r²SCAN with HSE06 band edges run on WSrBa2O6 [R-3], tungsten-on-strontium antisite (remark: further charges may be stable) finished: ZPL energy for electron capture by the +5 charge state = 3.48 eV, reorganization energy for electron capture by the q = +5 defect = 0.34 eV, PL peak position for radiative electron capture by the +5 charge state = 3.14 eV, emission FWHM at 300 K for electron capture in charge state +5 = 0.31 eV